When CaPd4B (space group Pnma) is calculated with DFT (r2SCAN), the ρλ along the worst axis is 31.0 ×10⁻¹⁶ Ω m².

We ran r²SCAN+rVV10 on K8P2S (space group Immm) and found that its ΔE_hull is 21 meV/atom, its cohesive energy is 2.18 eV atom⁻¹ and its ρ_calc is 1.96 g/cc.

We ran DFT (r2SCAN) on TaZn3 (space group Pm-3m) (remark: metallic, and in good metals electrons carry most of the heat) and found that its electronic thermal conductivity LσT at room temperature (Wiedemann–Franz) is 65 W/mK, its ratio of bulk to shear moduli (K/G) is 1.75, its compressional wave velocity is 4.91 km/s, its sound velocity vT (shear mode) is 2.80 km/s, its Debye velocity is 3.11 km/s, its Debye temperature θD is 378 K and its minimum phonon thermal conductivity is 0.98 W/mK.

We ran r²SCAN+rVV10 on FrBaTaS4 (space group P21/m) and found that its mean Bader basin volume V_Bader of Fr is 43.4 Å3, its mean Bader basin volume V_Bader of Ba is 27.1 Å3, its mean Bader basin volume V_Bader of Ta is 14.3 Å3 and its mean Bader basin volume V_Bader of S is 35.3 Å3.

We ran r²SCAN+rVV10 shifted to the HSE06 gap on PtSeBr2 (space group P-1) and found that its static refractive index n(0) is 2.95, its ε_inf is 8.69, its optical constant n at 589 nm is 3.67, its zero-frequency electronic birefringence Δn(0) is 0.622, its birefringence (λ = 589 nm) is 1.310 and its direct-transition absorption onset at α = 1 × 10⁴ cm⁻¹ is 1.89 eV.

We ran DFT (r2SCAN) on CoGeAs (space group P21/c) (remark: the magnetic order is undecided) and found that its maximum atomic magnetic moment μ_max is 0.48 μ_B, its saturation magnetisation μ_0M_s is 0.00 T, its magnitude of the spin polarisation P at the Fermi energy is 0.00 % and its magnetic energy difference ΔE = E_other − EFM (lowest-energy other order) is 0.0 meV per magnetic atom.

We ran DFT (r2SCAN) on La5Ge2As (space group I4/mcm) and found that its orbital-resolved DOS at EF for La 5d (eV⁻¹ per La atom) is 0.81, its orbital-resolved DOS at EF for La 4f (eV⁻¹ per La atom) is 0.078, its orbital-resolved DOS at EF for Ge 4s (eV⁻¹ per Ge atom) is 0.011, its orbital-resolved DOS at EF for Ge 4p (eV⁻¹ per Ge atom) is 0.14, its orbital-resolved DOS at EF for As 4s (eV⁻¹ per As atom) is 0.011 and its orbital-resolved DOS at EF for As 4p (eV⁻¹ per As atom) is 0.088.

We ran DFT (r2SCAN) on Ga5P3Se3 (space group Pmm2) (at 300 K) and found that its κph ∥ a is 18 W/mK, its κ_lat (b axis) is 8.3 W/mK and its κL along c is 10 W/mK.

When a magnesium dopant on a sodium site in Ruddlesden–Popper NaNdTiO4 (space group P4/nmm) (under the most favorable growth conditions for the defect) is calculated with r²SCAN with HSE06 band edges (remark: further charges may be stable; The perfect crystal gains by a distortion that a defect or a carrier set off in another calculation, so it is probably unstable at 0 K, and these numbers are for the undistorted form), the ΔHf (EF = E_VBM + Eg/2) is -0.60 eV.

We ran r²SCAN+rVV10 shifted to the HSE06 gap on K3US4 (space group P2/c) and found that its computed offset of the absorption onset above the band gap is 0.56 eV, its direct-transition absorption onset at α = 10 × 10⁴ cm⁻¹ is 3.45 eV, its 589 nm absorption coefficient due to k-conserving transitions is 0.00 per μm and its limiting efficiency of a 0.5-micrometre-thick solar cell based on the direct absorption spectrum is 3.0 %.

When Pm-3m SrHg(100) on Fm-3m NaCl(100) is calculated with r²SCAN+rVV10 (remark: this method failed a lab check: work of separation), the ideal work of separation (W_sep) is 0.444 J m-2.

When the antimony vacancy in Zr2Pt2GaSb (space group I-42d) is calculated with DD-RSH-CAM, the (2−/3−) thermodynamic transition level above the valence band edge is 1.16 eV and the (2−/3−) thermodynamic transition level below the conduction band edge is 0.06 eV.

We ran DFT (PBEsol) on SnSi6C3Ge4 (space group Cm) (+0.75% uniaxial strain along [100]) and found that its cell parameter a is 11.03 Å, its lattice parameter b is 3.161 Å, its lattice parameter c is 13.01 Å, its ρ_calc is 4.513 g/cc, its mean NN distance is 2.140 Å and its minimum distance from Ge to its nearest neighbors is 2.313 Å.

We ran DFT (r2SCAN) on Nb6MoRu5 (space group Immm) and found that its formation enthalpy is -0.3 eV atom⁻¹.

When AgWSbO6 (space group P-31c) is calculated with hybrid DFT (HSE06), the ε_inf is 4.41, the RI is 2.10, the double refraction is 0.314, the electronic zero-frequency reflectivity R(0) is 0.126 and the optical polarizability is 15.4 Å³ per formula unit.

We ran r²SCAN+D3(BJ) on YInSe3 (space group P3m1) and found that its average electron effective mass is 0.19 m_0.